First-principles data

Task: estimate the DFT-PBE result for La2V2ZnGa8 (I4/mmm).
Answer: cell volume (Z = 2) 515.6 Å³

Q: What does DFT-HSE06 give for Ba$_2$V$_2$O$_7$ (barium pyrovanadate) (P$\bar{1}$)?
A: The cell volume V is 734.4 Å³ and the number of atoms in the cell is 44.